Computed values

According to PBEsol+DMFT, a film, in (001) orientation, of Co$_3$PtNi$_2$ (roughly 10 Å in thickness, outermost Co sites occupied by Ru) has an electronic specific-heat coefficient γ of 84.60 mJ/(mol K²). At the PBEsol+DMFT level, RhNi3 (space group I4/mmm) (on the lattice of CoNi3) shows an electronic specific-heat coefficient γ of 34.408 mJ/(mol K²).